Calculated properties

We ran HSE06 on the niobium–lanthanum complex ($\mathrm{Nb_{Hf}}$–$\mathrm{La_{Hf}}$) in monoclinic HfO$_{2}$ and found that its transition level above valence band (-1/-2) is 4.76 eV and its transition level below conduction band (-1/-2) is 0.92 eV.